Calculated properties

GeS (Cmcm, orthorhombic) by r2SCAN+D4 → net magnetisation per formula unit 0.00 μB